DFT results

We ran HSE on the Zn(Al) defect (site 2 of 3) in In2Al3P5 [Cm] (1-in-9 replacement) and found that its theoretical maximum bandgap in the neighbourhood of the Fermi energy is 2.181 eV and its theoretical electronic gap between occupied and empty levels is 0.000 eV.

When CoI3 [C2/m] is calculated with DD-r2SCANH, the theoretical maximum bandgap in the neighbourhood of the Fermi energy is 1.619 eV and the theoretical electronic gap between occupied and empty levels is 1.619 eV.

Experimentally, undoped Sb2S3 (antimonite, Pnma) has a band gap of 1.7 eV. When the Ta(Sb) defect (5-fold site) in stibnite diantimony trisulfide (1-in-16 replacement) is calculated with DD-r2SCANH (remark: doubtful: the moment doesn't fit the electron count, so bands are partly filled on this k-mesh), the theoretical maximum bandgap in the neighbourhood of the Fermi energy is 0.825 eV, the theoretical electronic gap between occupied and empty levels is 0.000 eV, the total spin moment m_s of the cell is 0.998 Bohr magnetons and the highest spin moment of any atom is 0.516 Bohr magnetons.

In the lab, undoped AgGaSe2 (chalcopyrite, I-42d) shows a band gap of 1.8 eV (298 K, direct). When the Cd(Ga) defect in AgGaSe2 (silver selenogallate) [P-4m2] (1-in-8 replacement) is calculated with HSE, the theoretical maximum bandgap in the neighbourhood of the Fermi energy is 0.947 eV and the theoretical electronic gap between occupied and empty levels is 0.000 eV.